First-principles data

At the r2SCAN meta-GGA level, a neutral Sn vacancy in CaIrSn2 (Cmcm) (Sn-rich) shows a unrelaxed formation energy of 2.24 eV and a change of net moment of 0.0 μB.
According to r2SCAN meta-GGA, a neutral La vacancy defect (VLa) in quadruple perovskite LaCu<sub>3</sub>Ru<sub>4</sub>O<sub>12</sub> (La-rich) has a unrelaxed formation energy of 8.76 eV and a change of net moment of 3 μB.